{"formula": "amorphous La0.9Sr0.1O1.45 on GaN", "xc": "r2SCAN with hybrid band edges", "remark": "a learned potential made the glass", "valence band offset (VBO, hole barrier) [eV]": -0.02}
{"formula": "largely disordered HfPt gate on HfSiO4, with 4.5 O/nm² at the interface", "xc": "r2SCAN with HSE06 band edges", "remark": "a learned potential made the glass; doubtful", "hole injection barrier [eV]": 4.655}
{"formula": "Zr(0001)/BiInO3(100) Schottky contact", "xc": "r2SCAN+rVV10 with HSE06 band edges", "remark": "this method failed a lab check: a barrier's change between two metals on one substrate", "hole injection barrier [eV]": 2.49}
{"formula": "Ru3Cr gate on ZrO2", "xc": "r2SCAN with HSE06 band edges", "remark": "a learned potential made the glass; doubtful", "hole injection barrier [eV]": 3.579}
{"formula": "TiC(100)–1L BiOCl interface", "xc": "r2SCAN+rVV10 with HSE06 band edges", "remark": "this method failed a lab check: a barrier's change between two contacts, against spectra", "hole injection barrier [eV]": 3.624}
{"formula": "interface between Hf0.8Nb0.2O2.1 and GaN", "xc": "r2SCAN with hybrid band edges", "remark": "a learned potential made the glass", "valence band offset (VBO, hole barrier) [eV]": 0.941}